Simulation summary

According to hybrid DFT (HSE06), a Bi-on-Sr antisite in SrBiS2F (space group No. 129) (remark: further charges may be stable; By its imaginary polar vibration the perfect crystal would distort at 0 K, and these numbers are for the undistorted form) has a charge-state transition level (+/0) referenced to the VBM of 1.22 eV and a charge-state transition level (+/0) under the CBM of 0.00 eV.

At the r2SCAN+rVV10 level, GaSAt (space group No. 14) shows a centroid of the occupied At 6p PDOS (E_VBM = 0) of -1.60 eV.

At the r2SCAN+rVV10 shifted to the HSE06 gap level, CH8N4O4S (space group P-1) shows a refractive index at 589 nm at 43° to the c axis of 1.54, a principal refractive index at 589 nm (38° from b) of 1.64 and a real part of the refractive index at 589 nm with the electric field 45° off the a axis of 1.67.

At the r2SCAN+rVV10 with HSE06 band edges level, hexagonal carbon(0001)/cubic potassium selenide (111) (remark: this method failed a lab check: a barrier's change between two metals on one substrate) shows a barrier height ΦBn of 2.54 eV and a barrier height ΦBp of 0.421 eV.

At the r2SCAN+rVV10 level, C16H15 (space group P-1) shows a mean net atomic charge of C from Bader analysis of -0.02 e and a mean net atomic charge of H from Bader analysis of 0.02 e.

At the DFT (r2SCAN) level, U3Co4Ge7 (space group No. 139) shows an atomic volume of 16.8 Å^3/atom.

According to r2SCAN with spin–orbit coupling, Mg2GaVN4 (space group No. 31) has a valence-band spin splitting Δv of 0.00 meV and a conduction-band spin splitting Δc of 0.00 meV.

At the DFT (r2SCAN) level, InRuF6 (space group No. 148) shows a magnetization of 0.11 T.

According to DFT (r2SCAN), C11H8Cl2N2OS (space group No. 2) has a r2SCAN band gap without spin-orbit coupling of 3.56 eV.

At the HSE06 with spin–orbit coupling level, Ba2ZnHfS5 (space group No. 36) shows a σ/τ at zero doping and T = 900 K of 5.3e-05 ×10¹⁸ per Ω m s.

According to DFT (r2SCAN), Ba2La4Ti5O18 (space group R3m) has an electron DOS mass mde of 5.6 m0, a 300 K effective density of conduction-band states NC of 3.3e+20 per cm³, an energy difference between the first and second conduction bands of 0.00 eV, a hole mass of 3.5 m0, a density of states effective mass of holes of 6.1 m0 and an effective valence band density of states (300 K) of 3.8e+20 per cm³.

According to DFT (r2SCAN), Au2AgPd2Zn2 (space group No. 12) has a N(E) within ~0.2 eV of EF of 0.273 states/eV per atom, a GH of 27.49 GPa, an E_Hill of 77.28 GPa, a Voigt-Reuss-Hill Poisson ratio ν_VRH of 0.406, a longitudinal wave velocity of the polycrystalline aggregate of 3.670 km s⁻¹ and a transverse elastic wave velocity in the polycrystal of 1.463 km s⁻¹.

At the hybrid DFT (HSE06) level, an O interstitial in barite-type SrSO4 shows a charge-state transition level (2+/+) referenced to the VBM of 0.57 eV, a charge-state transition level (2+/+) under the CBM of 7.52 eV, a charge-state transition level (+/0) referenced to the VBM of 1.39 eV, a charge-state transition level (+/0) under the CBM of 6.70 eV, a charge-state transition level (0/2-) referenced to the VBM of 3.72 eV and a charge-state transition level (0/2-) under the CBM of 4.37 eV.

At the hybrid DFT (HSE06) level, Cd3Be2Se4Te (space group R3m) (+1% uniaxial strain along [0001]) shows a theoretical smallest valence-to-conduction band gap at the same k-point of 0.811 eV, an energy relative to the unstrained structure of 0.754 meV atom⁻¹ and a uniaxial stress (+ tensile, − compressive) of 0.963 GPa.

According to DFT (r2SCAN), BeB2O4 (space group No. 122) has an atomic volume of 6.6 Å^3/atom.

According to DFT (r2SCAN), the (101) surface of Cs2Li2GeO4 (space group No. 2) (outermost layer Li, subsurface 2 Cs, from the bulk band edges) has a surface ionization potential (IP) of 3.71 eV.

According to r2SCAN with HSE06 band edges, PtSi on InGaAs2(001) (remark: this method failed a lab check: a barrier's change between two contacts on one III–V crystal; this method failed a lab check: a barrier's change between two nitrides or other such compounds on Si or Ge) has a barrier height ΦBn of 0.06 eV and a barrier height ΦBp of 0.46 eV.

At the DD-RSH-CAM level, Sn replacing C in 4H-SiC (space group No. 186) (2b position, fractional coordinates 1/3, 2/3, 0.44) shows a ZPL energy for electron capture by the +1 charge state of 2.27 eV, a reorganisation energy λ for electron capture by a centre of charge +1 of 0.38 eV, a ⟨ħω⟩ (e⁻ capture, initial q = +1) of 83 meV, a lower bound on the Huang–Rhys factor S for electron capture in charge state +1 of 4.6, a classical nonradiative multiphonon (NMP) barrier for electron capture in charge state +1 of 2.34 eV and a peak emission energy Eem for electron capture at charge +1 (if radiative) of 1.89 eV.

According to DFT (r2SCAN), Ta4Cr3 (space group No. 191) has a ρλ along the worst axis of 14.5 ×10⁻¹⁶ Ω m² and a degree of transport spin polarisation of -1 %.

At the r2SCAN+rVV10 level, BaHfSe3 (space group No. 20) shows an abs(CQ) for Hf of 1079 MHz and a highest zero-field quadrupole resonance frequency of the Hf nuclei of 231 MHz.

At the DFT (r2SCAN) level, Cu2AlBS4 (space group I-4) shows a phonon free energy at 50 K of 55 meV atom⁻¹, a phonon free energy at 100 K of 53 meV atom⁻¹, a phonon free energy at 200 K of 41 meV atom⁻¹, a phonon free energy at 298 K of 21 meV atom⁻¹, a phonon free energy at 600 K of -80 meV atom⁻¹ and a phonon free energy at 1000 K of -269 meV atom⁻¹.

At the r2SCAN+rVV10 level, Cs2RbNpCl6 (space group No. 14) shows an electron DOS mass mde of 17 m0, a 300 K effective density of conduction-band states NC of 1.8e+21 per cm³, a CB1–CB2 separation within the CBM spin channel of 0.00 eV, an opposite-spin CB edge relative to the overall CB minimum of 0.77 eV, a density of states effective mass of holes of 16 m0 and an effective valence band density of states (300 K) of 1.6e+21 per cm³.

At the r2SCAN+rVV10 shifted to the HSE06 gap level, Nb3SI3Br4 (space group P3m1) shows a theoretical absorption onset relative to the band gap of 0.00 eV, a direct absorption edge (α = 10 μm⁻¹) of 1.69 eV, a direct optical absorption coefficient α at λ = 589 nm of 15 per μm and an ideal solar cell efficiency for a 0.5 μm thick absorber with direct absorption only of 31.7 %.

At the DFT (r2SCAN) level, CaAu11In (space group No. 12) shows an average atomic basin volume of calcium from Bader analysis of 14.4 Å^3, an average atomic basin volume of gold from Bader analysis of 20.3 Å^3 and an average atomic basin volume of indium from Bader analysis of 15.1 Å^3.

At the r2SCAN+U+rVV10 level, C7H13FeNO9 (space group No. 2) shows a number of electrons in occupied 2p states per N atom of 3.3, a centroid of the occupied N 2p PDOS (E_VBM = 0) of -5.50 eV, a number of electrons in occupied 1s states per H atom of 0.4, a centroid of the occupied H 1s PDOS (E_VBM = 0) of -8.03 eV, a number of electrons in occupied 3d states per Fe atom of 6.1 and a centroid of the occupied Fe 3d PDOS (E_VBM = 0) of -3.33 eV.

At the DFT (r2SCAN) level, Ba3Ni4Ga2 (space group C2/m) shows an interband ε2 at 3 eV of 8.6 and an interband ε2 at 5 eV of 4.2.

At the r2SCAN+rVV10 level, C15H13BrO5S (space group No. 2) shows a mean net atomic charge of C from Bader analysis of 0.15 e, a mean net atomic charge of H from Bader analysis of 0.07 e, a mean net atomic charge of O from Bader analysis of -1.26 e, a mean net atomic charge of S from Bader analysis of 3.16 e and a mean net atomic charge of Br from Bader analysis of -0.06 e.

At the DFT (r2SCAN) level, the (001) surface of La2NiAgZn (space group P21/m) (ending in LaAg over Zn) shows a change in distance of the outermost Ag atoms from the slab midplane on relaxation of -0.17 angstrom and a change in distance of the outermost La atoms from the slab midplane on relaxation of -0.02 angstrom.

At the hybrid DFT (HSE06) level, BaSiO3 (space group No. 15) (temperature: 300) shows a lattice thermal conductivity along the c axis at 300 K (BTE, HSE06) of 2.46 W m⁻¹ K⁻¹.

At the hybrid DFT (HSE06) level, SrSF6 (space group C2) (on the lattice of BaSF6) shows a theoretical smallest valence-to-conduction band gap at the same k-point of 6.309 eV.

According to r2SCAN+rVV10, CdGa4Sb4S (space group No. 160) has an E above hull of 8 meV atom⁻¹, an energy of cohesion of 3.09 eV per atom, a density ρ of 5.44 g/cm³ and an energy of formation including the spin-orbit interaction of -0.313 eV per atom.

At the DFT (r2SCAN) level, CoNi2Be3 (space group No. 194) shows an E_form of -0.19 eV per atom.